DFT results

NpSiH in Cmcm by r²SCAN → 1s orbital population per H atom (occupied states) 1.0, occupied H 1s band center relative to the Fermi level -5.09 eV
Ag12InAl3 in P4/mmm by r²SCAN → 4d orbital population per Ag atom (occupied states) 9.8, occupied Ag 4d band center relative to the Fermi level -5.25 eV, 5s orbital population per In atom (occupied states) 1.4, occupied In 5s band center relative to the Fermi level -6.06 eV, 5p orbital population per In atom (occupied states) 2.6, occupied In 5p band center relative to the Fermi level -3.41 eV
Mn2Ni9In in P4/mmm by r²SCAN → 3d orbital population per Mn atom (occupied states) 5.7, occupied Mn 3d band center relative to the Fermi level -2.56 eV, 3d orbital population per Ni atom (occupied states) 8.8, occupied Ni 3d band center relative to the Fermi level -2.00 eV, 5s orbital population per In atom (occupied states) 1.3, occupied In 5s band center relative to the Fermi level -6.81 eV
LaZr2 in Cmcm by r²SCAN → 5d orbital population per La atom (occupied states) 2.5, occupied La 5d band center relative to the Fermi level -1.22 eV, 4f orbital population per La atom (occupied states) 0.1, occupied La 4f band center relative to the Fermi level -0.70 eV, 4d orbital population per Zr atom (occupied states) 3.0, occupied Zr 4d band center relative to the Fermi level -1.21 eV
Tl2CuPdF6 in I4/mmm by r2SCAN+U → 6s orbital population per Tl atom (occupied states) 1.9, barycentre of the filled part of the Tl 6s band referenced to the valence band edge E_v -2.48 eV, 6p orbital population per Tl atom (occupied states) 0.4, barycentre of the filled part of the Tl 6p band referenced to the valence band edge E_v -3.81 eV, 3d orbital population per Cu atom (occupied states) 9.1, barycentre of the filled part of the Cu 3d band referenced to the valence band edge E_v -3.52 eV
Ba4AuO in I41/a by r²SCAN → 5p orbital population per Ba atom (occupied states) 5.9, occupied Ba 5p band center relative to the Fermi level -14.49 eV, 5d orbital population per Au atom (occupied states) 9.9, occupied Au 5d band center relative to the Fermi level -4.43 eV, 2p orbital population per O atom (occupied states) 5.3, occupied O 2p band center relative to the Fermi level -4.00 eV
C18H10BF2N3 in P-1 by r2SCAN+rVV10 → 2p orbital population per C atom (occupied states) 2.6, barycentre of the filled part of the C 2p band referenced to the valence band edge E_v -5.33 eV, 1s orbital population per H atom (occupied states) 0.7, barycentre of the filled part of the H 1s band referenced to the valence band edge E_v -6.29 eV, 2p orbital population per B atom (occupied states) 1.0, barycentre of the filled part of the B 2p band referenced to the valence band edge E_v -7.37 eV
Ba3MgSn2 in Ibam by r²SCAN → 5p orbital population per Ba atom (occupied states) 6.0, barycentre of the filled part of the Ba 5p band referenced to the valence band edge E_v -14.13 eV, 5s orbital population per Sn atom (occupied states) 1.7, barycentre of the filled part of the Sn 5s band referenced to the valence band edge E_v -6.50 eV, 5p orbital population per Sn atom (occupied states) 4.4, barycentre of the filled part of the Sn 5p band referenced to the valence band edge E_v -1.05 eV